{"formula": "cesium tetrafluoroborate (CsBF₄)", "sg": "Pnma, #62", "case": "silicon at the boron position (Si(B)), at the defect's most favorable μ limit", "xc": "r²SCAN with HSE06 band edges", "formation energy with Fermi level in mid gap [eV]": -0.03}
{"formula": "magnesium zinc sulfide MgZn₃S₄", "sg": "P4̄3m, #215", "case": "sulfur interstitial (Sᵢ), at the defect's most favorable μ limit", "xc": "r²SCAN with HSE06 band edges", "formation energy with Fermi level in mid gap [eV]": 1.93}
{"formula": "Ge₃Se₂Te", "sg": "P3m1, #156", "case": "fluorine at the tellurium position (F(Te)), at the defect's most favorable μ limit", "xc": "r²SCAN+rVV10 with HSE06 band edges", "formation energy with Fermi level in mid gap [eV]": 1.49}
{"formula": "cesium zinc hydride Cs₃ZnH₅", "sg": "I4/mcm, #140", "case": "lithium at the zinc position (Li(Zn)), at the chemical potentials of the host's decomposition phases", "xc": "r²SCAN with HSE06 band edges", "remark": "further charges may be stable", "formation energy with Fermi level in mid gap [eV]": 1.02}
{"formula": "FS₂SbSr", "sg": "P1̄, #2", "case": "tin at the antimony position (Sn(Sb)), 2i site at (0.27, 0.6, 0.63), under the growth conditions most favorable for the defect", "xc": "r²SCAN+rVV10 with HSE06 band edges", "formation energy with Fermi level in mid gap [eV]": 0.69}
{"formula": "Al₇BN₈", "sg": "Cm, #8", "case": "arsenic at the aluminum position (As(Al)), 4b lattice site, (x, y, z) = (0.34, 0.24, 0.17), growth limit where this defect forms most easily", "xc": "r²SCAN with HSE06 band edges", "remark": "further charges may be stable", "formation energy with Fermi level in mid gap [eV]": 2.54}
{"formula": "cubic inverse perovskite Ca₃GeO", "case": "germanium vacancy (V(Ge)), at the defect's most favorable μ limit", "xc": "r²SCAN with HSE06 band edges", "remark": "further charges may be stable", "formation energy with Fermi level in mid gap [eV]": 1.54}
{"formula": "potassium silver arsenide K₃Ag₃As₂", "sg": "R3̄m, #166", "case": "silver interstitial (Agᵢ), at the defect's most favorable μ limit", "xc": "r²SCAN+rVV10 with HSE06 band edges", "formation energy with Fermi level in mid gap [eV]": 1.54}
{"formula": "cadmium zinc oxide CdZn₄O₅", "sg": "I4̄m2, #119", "case": "lithium at the zinc position (Li(Zn)), 4e site at (0, 0, 0.2), most favorable growth conditions for the defect", "xc": "r²SCAN with HSE06 band edges", "remark": "further charges may be stable", "formation energy with Fermi level in mid gap [eV]": 1.10}
{"formula": "Ag2CdGeTeSe3", "sg": "Cm", "case": "Sb on Ge's site, in the growth that favours it most", "xc": "r²SCAN+rVV10 with HSE06 band edges", "formation energy with Fermi level in mid gap [eV]": 0.83}
{"formula": "magnesium cadmium telluride MgCd₄Te₅", "sg": "I4̄m2, #119", "case": "lithium at the cadmium position (Li(Cd)), 4e site at (0, 0, 0.2), most favorable growth conditions for the defect", "xc": "r²SCAN+rVV10 with HSE06 band edges", "formation energy with Fermi level in mid gap [eV]": 0.22}
{"formula": "3C-silicon carbide", "case": "interstitial lithium (Liᵢ), at the defect's most favorable μ limit", "xc": "r²SCAN with HSE06 band edges", "formation energy with Fermi level in mid gap [eV]": 0.92}
{"formula": "AsAuGe", "sg": "C2, #5", "case": "nitrogen at the arsenic position (N(As)), at the defect's most favorable μ limit", "xc": "r²SCAN with HSE06 band edges", "formation energy with Fermi level in mid gap [eV]": 2.93}
{"formula": "2H-tungsten diselenide", "sg": "P6₃/mmc, #194", "case": "interstitial oxygen (Oᵢ), at the defect's most favorable μ limit", "xc": "r²SCAN+rVV10 with HSE06 band edges", "remark": "further charges may be stable", "formation energy with Fermi level in mid gap [eV]": 2.18}
{"formula": "cesium gallium selenide CsGaSe₃", "sg": "P2₁/c, #14", "case": "interstitial hydrogen (Hᵢ), at the defect's most favorable μ limit", "xc": "r²SCAN+rVV10 with HSE06 band edges", "formation energy with Fermi level in mid gap [eV]": 1.10}
{"formula": "BrCuO₂Sr₂", "sg": "R3̄m, #166", "case": "bromine-on-oxygen antisite defect (Br(O)), at the defect's most favorable μ limit", "xc": "r²SCAN with HSE06 band edges", "formation energy with Fermi level in mid gap [eV]": 2.53}
{"formula": "anorpiment (arsenic trisulfide)", "case": "arsenic-on-sulfur antisite defect (As(S)), 2i site at (0.5, 0.12, 0.76), under the growth conditions most favorable for the defect", "xc": "r²SCAN+rVV10 with HSE06 band edges", "formation energy with Fermi level in mid gap [eV]": 1.14}
{"formula": "magnesium copper phosphide MgCuP", "sg": "Pnma, #62", "case": "sulfur at the phosphorus position (S(P)), at the defect's most favorable μ limit", "xc": "r²SCAN with HSE06 band edges", "remark": "further charges may be stable", "formation energy with Fermi level in mid gap [eV]": 1.48}
{"formula": "Al₄GeO₈", "sg": "C2/m, #12", "case": "fluorine at the oxygen position (F(O)), 4i site at (0.17, 0, 0.22), under the growth conditions most favorable for the defect", "xc": "r²SCAN with HSE06 band edges", "formation energy with Fermi level in mid gap [eV]": 0.68}
{"formula": "titanium rhodium iridium arsenide Ti₂RhIrAs₂", "sg": "Pm, #6", "case": "silicon at the arsenic position (Si(As)), 1b lattice site, (x, y, z) = (0.62, 0.5, 0.38), growth limit where this defect forms most easily", "xc": "r²SCAN with HSE06 band edges", "formation energy with Fermi level in mid gap [eV]": -0.08}
{"formula": "As₃PSi₂Zn₂", "sg": "C2, #5", "case": "cobalt at the zinc position (Co(Zn)), at the defect's most favorable μ limit", "xc": "r²SCAN with HSE06 band edges", "formation energy with Fermi level in mid gap [eV]": 1.02}
{"formula": "Be2C", "sg": "Fm-3m", "case": "B on C's site, in the growth that favours it most", "xc": "r²SCAN with HSE06 band edges", "formation energy with Fermi level in mid gap [eV]": 0.68}
{"formula": "orthorhombic lanthanum gallate", "case": "lanthanum-on-gallium antisite defect (La(Ga)), at the defect's most favorable μ limit", "xc": "r²SCAN with HSE06 band edges", "formation energy with Fermi level in mid gap [eV]": 3.77}
{"formula": "gallium aluminum antimonide GaAlSb₂", "sg": "I4̄2d, #122", "case": "antimony-on-gallium antisite defect (Sb(Ga)), at the defect's most favorable μ limit", "xc": "r²SCAN+rVV10 with HSE06 band edges", "formation energy with Fermi level in mid gap [eV]": 1.63}